Simulation summary

Formula	Symmetry	Theory	Result
NiSeO2	P1	r2SCAN+U	vibrational contribution to the entropy at 100 K 32.0 J/(mol K); vibrational contribution to the entropy at 200 K 70.4 J/(mol K); vibrational contribution to the entropy at 298 K 100.4 J/(mol K); vibrational contribution to the entropy at 600 K 162.0 J/(mol K); vibrational contribution to the entropy at 1000 K 211.2 J/(mol K)
Nd2HgO4	C2/m	r2SCAN	vibrational contribution to the entropy at 50 K 20.3 J/(mol K); vibrational contribution to the entropy at 100 K 58.8 J/(mol K); vibrational contribution to the entropy at 200 K 128.8 J/(mol K); vibrational contribution to the entropy at 298 K 183.4 J/(mol K); vibrational contribution to the entropy at 600 K 294.0 J/(mol K); vibrational contribution to the entropy at 1000 K 380.1 J/(mol K)